DFT results

MnFe₃ intermetallic (Pm-3m) by DFT-PBEsol (remark: doubtful) → net magnetic moment per f.u. 1.10 Bohr magnetons
CrGeO5 (Pc) by r2SCAN+rVV10 → net magnetic moment per f.u. 0.00 Bohr magnetons
NaZnN (P4/nmm) by DFT-r2SCAN → net magnetic moment per f.u. 0.00 Bohr magnetons
MgRu2Ir3 (Pmn21) by DFT-r2SCAN → net magnetic moment per f.u. 0.00 Bohr magnetons
potassium cadmium arsenide KCdAs (P6₃/mmc) by r2SCAN+rVV10 → net magnetic moment per f.u. 0.00 Bohr magnetons
zirconium tantalum oxide ZrTa₂O₇ (Pnma) by r2SCAN+rVV10 → net magnetic moment per f.u. 0.00 Bohr magnetons
Li2Zn6MnFeO8(CO3)2 (P1) by r2SCAN+U (remark: the magnetic order is undecided) → net magnetic moment per f.u. 1.00 Bohr magnetons
vanadium(II) chloride (VCl₂) (C2/m) by MVS → net magnetic moment per f.u. 0.00 Bohr magnetons
strontium lanthanum oxide Sr₂LaO₃ (I4/mmm) by DFT-r2SCAN → net magnetic moment per f.u. 0.00 Bohr magnetons
TiRe (Pm-3m) by DFT-PBEsol → net magnetic moment per f.u. 0.00 Bohr magnetons
gadolinium palladium oxide Gd₄PdO₇ (C2/m) by DFT-r2SCAN → net magnetic moment per f.u. 0.00 Bohr magnetons
HfZr2TiS8 (Pmm2) by PBE+U → net magnetic moment per f.u. 0.30 Bohr magnetons